Simulation summary

Within DFT (r2SCAN), La4AgIn12 (Im-3m) is found to have a ratio of absorption cross-section to particle volume for a small sphere suspended in water at wavelengths of 400 to 700 nm of 17 μm²/μm³ and a ratio of absorption cross-section to particle volume for a small sphere suspended in water at wavelengths of 700 to 1350 nm of 3.1 μm²/μm³. Within r2SCAN with HSE06 band edges, Sc_i in Sc3InS6 (R3, No. 146) (remark: further charges may be stable) is found to have a (+3/+2) thermodynamic transition level above the valence band edge of 1.57 eV, a (+3/+2) thermodynamic transition level below the conduction band edge of 0.83 eV, a (+2/+1) thermodynamic transition level above the valence band edge of 1.69 eV and a (+2/+1) thermodynamic transition level below the conduction band edge of 0.71 eV.